Computed values

Ag (001)/Si-terminated Ti3SiC2 (0001) interface / r²SCAN+rVV10 / W_sep 2.21 J/m^2 / Wad (capped at 2γ_metal) 2.21 J/m^2 / θc 44.9 degrees / interface spacing 1.99 Å
orthorhombic Gd3NbO7 (010) covered by cubic ZrN (100) / r²SCAN+rVV10 (remark: this method failed a lab check: work of separation) / W_sep 0.98 J/m^2